Task: estimate the r2SCAN result for MgSiTeO₆ (P-31c) (at a temperature of 600 K).
Answer: lattice thermal conductivity within one 100 nm grain (a) 6.6 W/(m K), lattice thermal conductivity within one 100 nm grain (b) 6.6 W/(m K) and lattice thermal conductivity within one 100 nm grain (c) 2.8 W/(m K)